First-principles data

manganese orthoarsenate (Mn3(AsO4)2) (P21/c) was studied in r2SCAN+U, where its vibrational entropy (50 K) equals 22 J/(mol K), its vibrational entropy (100 K) equals 77 J/(mol K), its vibrational entropy (200 K) equals 185 J/(mol K), its vibrational entropy (298 K) equals 273 J/(mol K), its vibrational entropy (600 K) equals 464 J/(mol K) and its vibrational entropy (1000 K) equals 621 J/(mol K). As measured, Mn3(AsO4)2 (phase not stated) has a standard entropy of 319.62 J/(mol K) (single crystal, 298.15 K).